Calculated properties

We ran r²SCAN on Sr₂In₃Sn in No. 8 and found that its unit-cell volume (Z = 2) is 363.2 Å³.

When Zr2GaN in R-3m is calculated with r²SCAN, the unit-cell volume (hexagonal axes) is 192.7 Å³, the number of formula units Z is 3 and the volume per atom is 16.06 Å³.

When Ag3InAl6 in P-3m1 is calculated with GGA-PBEsol, the unit-cell volume is 172.7 Å³, the number of formula units Z is 1 and the volume per atom is 17.27 Å³.

We ran PET-MAD-S 1.6 (machine-learned potential) on CuPt-ordered InGaSb₂ and found that its unit-cell volume (hexagonal axes) is 384.0 Å³ and its number of formula units Z is 3.

We ran r²SCAN+rVV10 on Cs₃La₃CeS₈ in No. 166 and found that its unit-cell volume (hexagonal axes, 45 atoms) is 1522 Å³.

When Mn₃InGaAs₄ in No. 65 is calculated with r²SCAN+rVV10, the unit-cell volume (Z = 4) is 666.4 Å³.

When Ca3YNi6 in P2/m is calculated with r²SCAN, the unit-cell volume is 351.8 Å³ and the number of formula units Z is 2.

We ran GGA-PBEsol on Cd3ZnTe4 in R3m and found that its unit-cell volume (hexagonal axes) is 781.7 Å³ and its number of formula units Z is 3.

When ScZrPtPd in No. 216 is calculated with PET-OMAD-S (machine-learned potential), the unit-cell volume is 284.3 Å³ and the number of formula units Z is 4.

When As2Sn2O7 in Fd-3m is calculated with GGA-PBEsol, the unit-cell volume (Z = 8) is 1070 Å³ and the volume per atom is 12.16 Å³.

When Ga₄AlAs₂Bi₃ in No. 44 is calculated with DFT-LDA, the unit-cell volume is 539.7 Å³ and the number of formula units Z is 2.

We ran GGA-PBEsol on Pt3S2Se4 in C2/m and found that its unit-cell volume is 344.2 Å³ and its number of atoms in the cell is 18.

When Ag₇Cu in No. 69 is calculated with r²SCAN+D3(BJ)-ATM, the unit-cell volume is 524.6 Å³ and the number of atoms in the cell is 32.

When TlUH₂Br₈ in No. 2 is calculated with r²SCAN+rVV10, the unit-cell volume is 386.8 Å³ and the number of atoms in the cell is 12.

We ran r²SCAN+U on Mn2FeRe2F15 in Cc and found that its unit-cell volume (Z = 4) is 1088 Å³.

We ran SevenNet-0 (machine-learned potential) on TaPt₄ in No. 87 and found that its unit-cell volume is 160.0 Å³ and its number of atoms in the cell is 10.

We ran GGA-PBE on Hf3Zr2N5 in C2/m and found that its unit-cell volume is 237.1 Å³ and its number of formula units Z is 2.

We ran MEAM (force field) on hcp Al in P63/mmc and found that its unit-cell volume (2 atoms) is 33.31 Å³.

We ran r²SCAN on Ba2HfTaO6 in Fm-3m and found that its unit-cell volume (40 atoms) is 564.8 Å³.

When BiGa2O5 in Pc is calculated with HSE06+D3, the unit-cell volume is 702.1 Å³, the number of formula units Z is 8 and the volume per atom is 10.97 Å³.

When Li₃NbO₄ in No. 139 is calculated with B3PW91, the unit-cell volume (16 atoms) is 144.4 Å³ and the volume per atom is 9.028 Å³.

When Sr₂HgGe in No. 225 is calculated with GGA-PBEsol, the unit-cell volume is 461.6 Å³, the number of atoms in the cell is 16 and the volume per atom is 28.85 Å³.

When ordered Cd₀.₅Zn₀.₅Te₀.₇₅Se₀.₂₅ in No. 160 is calculated with Stillinger-Weber (force field), the unit-cell volume (hexagonal axes) is 706.5 Å³ and the number of atoms in the cell is 24.

When KN₃ in No. 166 is calculated with rMS-RPBEl, the unit-cell volume (hexagonal axes, 12 atoms) is 279.0 Å³.

When Ta₂W₃Si₄ in No. 14 is calculated with r²SCAN, the unit-cell volume (Z = 2) is 266.0 Å³ and the volume per atom is 14.78 Å³.

We ran mBEEF on YFeSi in No. 129 and found that its unit-cell volume (6 atoms) is 104.7 Å³.

When ordered PbS₀.₅Se₀.₅ in No. 141 is calculated with PET-OMat-S (machine-learned potential), the unit-cell volume (16 atoms) is 457.2 Å³.

We ran r²SCAN+rVV10 on Ag2MgTiSe4 in I-4 and found that its unit-cell volume is 410.4 Å³ and its number of atoms in the cell is 16.

We ran GGA-PBEsol on MoPdSi₂ in No. 123 and found that its unit-cell volume (4 atoms) is 54.92 Å³ and its volume per atom is 13.73 Å³.

We ran r²SCAN+U+rVV10 on CsMn₂InCl₆ in No. 15 and found that its unit-cell volume (Z = 4) is 1192 Å³.

We ran HSE on Sr2NiPt3SiGe3 in P-4m2 and found that its unit-cell volume is 188.2 Å³ and its number of formula units Z is 1.

We ran AM05 on ordered In₀.₅Ga₀.₅BAs₂ in No. 38 and found that its unit-cell volume (16 atoms) is 304.5 Å³.